Simulation summary

Within r2SCAN+rVV10, orthorhombic GeSe(100) with a monoclinic La2Si2O7(001) overlayer is found to have a d_min (film–substrate) of 1.89 angstrom. Er3CeS6 in No. 11 (at a temperature of 300 K) was studied in r2SCAN meta-GGA, where its phonon frequency below which 50% of the heat is carried for a grain size of 100 nm equals 57 cm-1 and its phonon frequency below which 90% of the heat is carried for a grain size of 100 nm equals 112 cm-1. BiIn2Y in No. 123 was studied in r2SCAN+rVV10, where its mean atoms-in-molecules (AIM) charge on Y equals 1.53 e, its mean atoms-in-molecules (AIM) charge on In equals -0.36 e and its mean atoms-in-molecules (AIM) charge on Bi equals -0.81 e. In2TlLi3O6 in No. 12 was studied in r2SCAN meta-GGA, where its hole mass 2° off the c-axis equals 1.7 m₀, its hole effective mass at 2 degrees from the direction perpendicular to the bc plane equals 3.0 m₀ and its hole mass along the b-axis equals 3.3 m₀. Ti8C5 in No. 166 was studied in r2SCAN meta-GGA, where its volume per atom equals 12.3 Å^3/atom. Within r2SCAN+rVV10, against HSE06's band edges, Li on Cd's site in CdAlAsSe in R3m is found to have an acceptor CTL w.r.t. VBM of 0.39 eV and a distance of the deepest charge transition level from the closer band edge of 0.39 eV. Within DFT (PBEsol), Mg3Ni2Rh in No. 123 (remark: without LO-TO splitting) is found to have an ω_max(Γ) of 330 cm-1. BiLuCl6 in No. 5 was studied in r2SCAN+rVV10, where its shortest Lu–Cl distance equals 2.59 angstrom and its shortest Bi–Cl distance equals 2.72 angstrom. Ir4LaCa in No. 216 was studied in r2SCAN meta-GGA, where its Ir–Ir nearest-neighbor distance equals 2.69 angstrom, its shortest Ca–Ir distance equals 3.16 angstrom and its shortest La–Ir distance equals 3.16 angstrom. Within r2SCAN+rVV10, Cs3Ge2I7 in I4/mmm (remark: has imaginary modes) is found to have a wavenumber of the most imaginary phonon mode of -62 cm-1, a maximum phonon wavenumber of 145 cm-1 and a highest LO phonon frequency at Γ of 137 cm-1. Ni3Ge4 in C2/m was studied in r2SCAN meta-GGA, where its net magnetic moment μ equals 0.00 Bohr magnetons per atom. Within r2SCAN meta-GGA, La7Pd3 in P63mc is found to have a shear modulus of elasticity of 10.8 GPa, a Young's modulus of elasticity of 29.8 GPa, a ν of 0.38, a D_calc of 6.96 g/cm3, a K of 42.6 GPa and an A^U of 0.52.